When Zr<sub>2</sub>TiRh<sub>3</sub> (Immm, no. 71) is calculated with DFT (r2SCAN), the unit-cell volume (Z = 2) is 204.1 Å³. When LaLi<sub>4</sub>In (Cmmm, no. 65) is calculated with PET-OMAD-S (machine-learned potential), the unit-cell volume (12 atoms) is 265.7 Å³. When TlInS<sub>2</sub> (I-4m2, no. 119) is calculated with HSEsol, the unit-cell volume (8 atoms) is 202.5 Å³. We ran r²SCAN+rVV10 on SrCa2ZnN (P4/mmm) and found that its unit-cell volume (Z = 1) is 123.6 Å³. We ran r²SCAN+rVV10 on CH<sub>3</sub>NdO<sub>7</sub>S (P4<sub>3</sub>, no. 78) and found that its unit-cell volume (Z = 4) is 548.1 Å³. We ran GFN1-xTB (tight binding) on GeSi<sub>7</sub> (Cm, no. 8) and found that its unit-cell volume (16 atoms) is 356.3 Å³. We ran DFT-PBEsol on layered lithium cobalt oxide (No. 166) and found that its unit-cell volume (hexagonal axes, 12 atoms) is 94.70 Å³. When MnFe<sub>2</sub>Zn<sub>4</sub> (R-3m, no. 166) is calculated with MACE-MPA-0 (machine-learned potential), the unit-cell volume (hexagonal axes) is 272.3 Å³ and the number of formula units Z is 3. We ran hybrid DFT (HSE06) on YMgAl<sub>4</sub> (F-43m, no. 216) and found that its unit-cell volume (24 atoms) is 471.3 Å³. When AgCuAl<sub>4</sub> (P4/mmm, no. 123) is calculated with MACE-MPA-0 (machine-learned potential), the unit-cell volume (6 atoms) is 105.8 Å³. When La<sub>2</sub>IrRu<sub>2</sub>Ni (C2/m, no. 12) is calculated with DFT (r2SCAN), the unit-cell volume is 219.3 Å³ and the number of formula units Z is 2. We ran DFT-PBEsol on Li<sub>2</sub>CaI<sub>4</sub> (C2/m, no. 12) and found that its unit-cell volume is 492.7 Å³ and its number of atoms in the cell is 14. We ran DFT-PBE on LaAu<sub>2</sub>Sn (Fm-3m, no. 225) and found that its unit-cell volume (16 atoms) is 383.3 Å³. When Sc<sub>3</sub>Pd<sub>2</sub>Zn<sub>3</sub>Si (P-62m, no. 189) is calculated with DFT (r2SCAN), the unit-cell volume (9 atoms) is 152.6 Å³. We ran PET-MAD-S 1.6 (machine-learned potential) on L12 Pd<sub>3</sub>Au and found that its unit-cell volume (Z = 1) is 62.59 Å³. When Ca5Mn4O9 (I4/mmm) is calculated with r²SCAN+U, the unit-cell volume (Z = 2) is 450.4 Å³. We ran DFT (r2SCAN) on Cs<sub>3</sub>BiAs<sub>2</sub>F<sub>18</sub> (P-3, no. 147) and found that its unit-cell volume (24 atoms) is 417.7 Å³ and its volume per atom is 17.40 Å³. When SrMgF<sub>4</sub> (R-3m, no. 166) is calculated with DFT-PBE, the unit-cell volume (hexagonal axes, Z = 3) is 247.3 Å³ and the volume per atom is 13.74 Å³. When In<sub>4</sub>BP<sub>4</sub>Bi (Imm2, no. 44) is calculated with hybrid DFT (HSE06), the unit-cell volume (20 atoms) is 488.3 Å³. We ran rVV10 on Ge<sub>4</sub>STe<sub>2</sub>Se (Pm, no. 6) and found that its unit-cell volume is 216.8 Å³ and its number of formula units Z is 1. When Zn<sub>2</sub>In<sub>2</sub>GaGe (P1, no. 1) is calculated with DFT (r2SCAN), the unit-cell volume is 119.4 Å³, the number of atoms in the cell is 6 and the volume per atom is 19.90 Å³. When K<sub>2</sub>Au<sub>2</sub>Sn (Fdd2, no. 43) is calculated with DFT (r2SCAN), the unit-cell volume (40 atoms) is 1243 Å³. When In<sub>2</sub>AlN<sub>3</sub> (I-4m2, no. 119) is calculated with DFT (LDA), the unit-cell volume is 160.8 Å³ and the number of formula units Z is 2. We ran r²SCAN+rVV10 on Mn<sub>5</sub>Al<sub>6</sub> (Immm, no. 71) and found that its unit-cell volume is 309.5 Å³ and its number of atoms in the cell is 22.